First-principles data

MgV4O10 (Pmm2, No. 25) by HSE06 → largest sphere-integrated V moment magnitude 0.71 μB
LaRh5P2 (Immm) by r2SCAN (remark: metallic, and in good metals electrons carry most of the heat) → K/μ 2.75, longitudinal sound velocity vL 5.47 km/s, transverse acoustic velocity 2.71 km/s, Debye sound velocity vD 3.04 km/s, θ_Debye 361 K, lower limit of lattice thermal conductivity 0.96 W/mK
RbPm2F7 (Cmmm, No. 65) by r2SCAN → E(VB) − E(VB−1) 0.00 eV
TlCoPaSe3 (Cmcm, No. 63) by r²SCAN+rVV10 → Tl 6s electron count per atom (filled states) 1.9, DOS-weighted average of E − EF over occupied Tl 6s states -5.53 eV, Tl 6p electron count per atom (filled states) 0.9, Co 3d electron count per atom (filled states) 7.7, DOS-weighted average of E − EF over occupied Co 3d states -2.47 eV, Pa 6d electron count per atom (filled states) 2.9
PbZn2O3 (Immm, No. 71) by LDA → volume 12.1 A^3/atom
MgBeO2 (Pna2_1, No. 33), nitrogen substituting for oxygen, site 4a: 0.11 0.15 0.43 by HSE06 → (0/−) level relative to the valence band maximum 2.76 eV, (0/−) level's depth below the conduction band minimum 3.79 eV
Sr3Cu2Fe2O5S2 (I4/mmm) by r2SCAN → maximum phonon frequency 757 cm-1, highest LO phonon frequency at Γ 757 cm-1, arithmetic mean of the phonon frequencies 245 cm-1, Debye temperature θD from the average phonon frequency 469 K, width of the largest phonon bandgap 74 cm-1, zero-point vibrational energy (ZPVE) 45.5 meV/atom
Cd2TeSe (P3m1), at 300 K by r²SCAN+rVV10 → phononic part of the thermal conductivity for heat flow along the crystallographic a axis 3.5 W/mK, phonon thermal conductivity along b 3.5 W/mK, c-axis phonon thermal conductivity kph 3.2 W/mK
BaCo2Ga5 (Immm, No. 71) by PBEsol+DMFT → maximum dynamically screened moment of a d shell in the paramagnetic state 0.155 μB, maximum instantaneous local moment of a d shell 1.373 μB, quasiparticle mass enhancement 1.241
V8Ga (Fmmm, No. 69) by r2SCAN → ε″ (interband, 0.5 eV) 106, ε″ (interband, 0.75 eV) 69, ε″ (interband, 1 eV) 50, ε″ (interband, 1.25 eV) 40, ε″ (interband, 1.5 eV) 33, ε″ (interband, 2 eV) 24
Ca4BiAsO (I4mm, No. 107), conduction electrons by r²SCAN with spin–orbit coupling → highest power factor normalised by the relaxation time at room temperature 3.8 ×10¹⁰ W/(m K² s), highest power factor normalised by the relaxation time at 600 K 12 ×10¹⁰ W/(m K² s), highest power factor normalised by the relaxation time at 900 K 23 ×10¹⁰ W/(m K² s)
CaMg14NiO16 (P4/mmm, No. 123) by r²SCAN+U → electron effective mass mn* (density of states) 17 mₑ, conduction-band effective DOS at room temperature 1.8e+21 cm^-3, splitting between the lowest CB and the next like-spin CB 0.10 eV, hole eff. mass 9.5 mₑ, density of states effective mass of holes 6.3 mₑ, effective density of states for holes at room temperature 4e+20 cm^-3
hexagonal La (0001)/Hf2N2S (0001) junction, fit 2 by r²SCAN+rVV10 → smallest cross-interface atomic separation 2.69 Å, interfacial dipole -0.712 eV
CuB2O4 (I-42d, No. 122) by r²SCAN+U (remark: the magnetic order is undecided) → net magnetic moment μ 0.10 μB per atom
PuP2O6F2 (C2/m) by r²SCAN+rVV10 → exfoliation energy per unit area 16.3 meV/Å², layer exfoliation energy (ΔE_exf) 42 meV/atom, monolayer E_vac − E_VBM 7.45 eV
C8H24N6NiO4 (P-1, No. 2) by HSE06+SOC → calculated energy gap 3.66 eV